formula, space group, functional, real dielectric function ε_1(633 nm), absorptive part ε_2 of the complex permittivity for 633 nm light
La3IrPt2, C2/m, DFT (r2SCAN), 2.0, 8.4
Ca3Au3Sn2, Cmcm, DFT (r2SCAN), -5.4, 17